Calculated properties

With r2SCAN, we obtain for Na2Al2Si3O10·2H2O (Fdd2, #43) a ΔE(VB1–VB2) of 0.00 eV. Calculations on amorphous Fe0.76Y0.1Co0.08B0.06 with r2SCAN (remark: a learned potential made the glass; this method failed its lab check) yield a lattice thermal conductivity κ_L at 300 K of 0.77 W m-1 K-1. Calculations on In2N4ScY (P4mm, #99) (+2% biaxial strain in the (001) plane) with LDA yield a theoretical smallest valence-to-conduction band gap at the same k-point of 0.628 eV. Calculations on Se_I in BrI2Li3 (Imm2, #44) (1 in 18) with r2SCAN+rVV10 yield a net spin magnetic moment per cell of 1 μ_B and a highest spin magnetic moment among all atomic sites of 0.562 μ_B. With r2SCAN+SOC, we obtain for Li8O6Pb (R-3, #148) a r2SCAN band gap with spin-orbit coupling of 3.12 eV. Calculations on K2MnSe2 (Ibam, #72) (at 300 K) with r2SCAN+rVV10 yield a median v_g (heat carriers, highest-κ direction) of 1.5 km/s and a median phonon lifetime (heat-carrying modes, κ_max direction) of 6.4 ps. Calculations on C2SSc4Te (P-6m2, #187) with r2SCAN yield a n(Te 5p) per atom summed over filled states of 4.6, a mean energy of the filled tellurium 5p states measured from the Fermi level of -3.55 eV, a n(S 3p) per atom summed over filled states of 4.8 and a mean energy of the filled sulfur 3p states measured from the Fermi level of -4.32 eV. With r2SCAN, we obtain for HfZrAu2Ga2 (P-6m2) a real part of the relative permittivity at 633 nm of 15 and an imaginary permittivity ε″ at 633 nm of 27. With r2SCAN, we obtain for Cs4Pb9 (P21/c) a first-neighbor distance r(Pb–Pb) of 3.09 Å and a d_NN(Cs–Pb) of 3.88 Å. With r2SCAN, we obtain for YFe5Ga7 (Imm2) a n(Y 4d) per atom summed over filled states of 2.4, a mean energy of the filled yttrium 4d states measured from the Fermi level of -2.76 eV, a n(Fe 3d) per atom summed over filled states of 6.8, a mean energy of the filled iron 3d states measured from the Fermi level of -2.59 eV, a n(Ga 4s) per atom summed over filled states of 1.1 and a mean energy of the filled gallium 4s states measured from the Fermi level of -6.87 eV. With r2SCAN shifted to the HSE06 gap, we obtain for Ac2FNO (P3m1, #156) a refractive index n (λ → ∞) of 2.17, an optical permittivity ε_opt of 4.72, a refractive index at a wavelength of 589 nm of 2.25, a static electronic birefringence of 0.091, a Δn(589 nm) of 0.109 and an Abbe number of 19. Calculations on LiO4RbS (P2_1/c, #14) with r2SCAN yield a convex hull distance ΔE_hull of 0.0 meV/atom, an atomization energy per atom of 4.43 eV per atom and a mass density of 2.98 g/cm³. With r2SCAN, we obtain for BaLa2ZnO5 (I4/mcm) a centroid of the Ba-projected phonon DOS of 94 cm-1, a centroid of the La-projected phonon DOS of 139 cm-1, a centroid of the Zn-projected phonon DOS of 201 cm-1 and a centroid of the O-projected phonon DOS of 326 cm-1. Calculations on Ta3O2 (Aem2) with r2SCAN yield an elastic stiffness C44 of 71.9 GPa, an elastic stiffness C55 of 75.4 GPa and an elastic stiffness C66 of 93.4 GPa. With r2SCAN+rVV10, we obtain for amorphous Hf0.56La0.35Si0.09O1.82 (remark: a learned potential made the glass) an optical dielectric constant of 4.11 and an ε_s of 23.5. With r2SCAN+rVV10, we obtain for Ca5MgTe6 (C2/m, #12) a mean net atomic charge of Ca from Bader analysis of 1.47 e, a mean net atomic charge of Mg from Bader analysis of 1.65 e and a mean net atomic charge of Te from Bader analysis of -1.50 e.